Simulation summary

Calculations on hole carriers in Hg$_{3}$BeS$_{4}$ [I$\bar{4}$2m] with HSE06 with spin–orbit coupling yield a S (300 K, doping 1e+18 cm⁻³) of 544 μV/K, a S (300 K, doping 1e+19 cm⁻³) of 348 μV/K, a S (300 K, doping 1e+20 cm⁻³) of 175 μV/K and a S (300 K, doping 1e+21 cm⁻³) of 77 μV/K. Calculations on electrons in Cd2Zn2TeSe3 [C2] with HSE06 with spin–orbit coupling yield a S (300 K, doping 1e+18 cm⁻³) of -226 μV/K, a S (300 K, doping 1e+19 cm⁻³) of -78 μV/K and a S (300 K, doping 1e+20 cm⁻³) of -21 μV/K.